Simulation summary

1. Ni₄SiB(114) in Pnma, orthorhombic, no spin: r²SCAN vacuum work function 5.13 eV
2. YBiTe3 in P21/m, at 300 K: r2SCAN+rVV10 κ_ph 1.4 W/(m K), lattice thermal conductivity without isotope scattering 1.4 W/(m K), lattice thermal conductivity κ_L for 100 nm grains 0.91 W/(m K), lattice thermal diffusivity (D_lat) 1.2 mm²/s, C_V/V 1.13 MJ/(m³ K), heat-capacity-weighted anharmonic linewidth (% of frequency) 2.1